Simulation summary

Formula & Symmetry & Case & measured & Method & Remark & Result \\
\hline
Br$_{4}$I$_{2}$K$_{2}$LiSc & I4/m & +0.75% biaxial strain in the (110) plane & - & GGA-PBEsol & - & static dielectric constant κ 13 \\
Li$_{2}$O$_{4}$Rb$_{2}$Si & P-1 & substitutional N on the O site, site 2i at 0.14 0.36 0.61 & - & r2SCAN with HSE06 band edges & - & (1+/2+) double donor level above the valence band 0.37 eV; (1+/2+) double donor level below the conduction band 5.36 eV; (0/1+) donor level above the valence band 0.77 eV; (0/1+) donor level below the conduction band 4.96 eV; (1−/0) acceptor level above the valence band 2.91 eV; (1−/0) acceptor level below the conduction band 2.81 eV \\
CGaV3 & Cmcm & - & - & r²SCAN & without LO-TO splitting & highest Γ-point phonon frequency 699 cm⁻¹ \\
CrSi2-type tantalum digermanide (10-11) & - & - & - & r²SCAN & - & work function 4.6 eV \\
(Al$_{2}$O$_{3}$)$_{0.6}$(GeO$_{2}$)$_{0.32}$(ZrO$_{2}$)$_{0.08}$ glass & - & - & - & r2SCAN+rVV10 & a learned potential made the glass & high-frequency dielectric constant 3.02; static relative permittivity 9.53 \\
CdSiPBi & I212121 & +2.4% uniaxial strain along [010], other dimensions held & - & PET-OMat-S (machine-learned potential) & - & min. optical phonon freq. at Γ (imag. as negative) 33.63 cm⁻¹ \\
Cs2LiPuI5 & Cmc21 & - & - & r2SCAN+U & - & magnitude of the spin contribution to the plutonium magnetic moment in the presence of SOC 5.50 μB; total spin magnetization with SOC 5.86 μB per formula unit \\
Ti2AlN & P63/mmc & - & a = 2.99, c = 13.61 Å & r²SCAN & - & length of lattice vector a 2.976 Å; cell parameter along the c axis 13.622 Å \\
GaIrZr$_{4}$ & I422 & - & - & r²SCAN & - & real part of the dielectric function at 633 nm -5.8; ε″(633 nm) 19 \\
O$_{8}$TeTi$_{3}$ & P1 & - & - & r²SCAN & - & density of states effective mass for electrons 6.7 m_e; effective density of states in the conduction band at 300 K 4.3e+20 cm^-3; energy separation between the two lowest conduction bands 0.07 eV; hole mass 5.7 m_e; density of states effective mass of holes 7.5 m_e; N$_{v}$ at 300 K 5.2e+20 cm^-3 \\
garnet-type Ca$_{3}$O$_{12}$Te$_{2}$Zn$_{3}$ & - & substitutional Al on the Zn site, in the growth that favours it most & - & r2SCAN with HSE06 band edges & further charges may be stable & energy of formation for net charge +1 with the electron chemical potential at the VBM -2.77 eV \\
BNiO$_{4}$Si & I-4 & - & - & r2SCAN+U & - & calculated band gap 2.0 eV \\